First-principles data

PBEsol run on neptunium diantimonide [Cmce, #64] finished: unit cell volume = 618.3 Å³, number of formula units Z = 8, volume per atom = 25.76 Å³
GFN1-xTB (tight binding) run on InAl₅PAs₅ [Pmm2, #25] finished: unit cell volume (Z = 1) = 266.8 Å³, volume per atom = 22.23 Å³
optPBE-vdW run on Ba₂MgCdAu₄Zn₂ [C222, #21] finished: unit cell volume = 501.9 Å³, number of formula units Z = 2
r2SCAN run on K₂SCl₆ [Fm3̄m, #225] finished: unit cell volume (36 atoms) = 916.6 Å³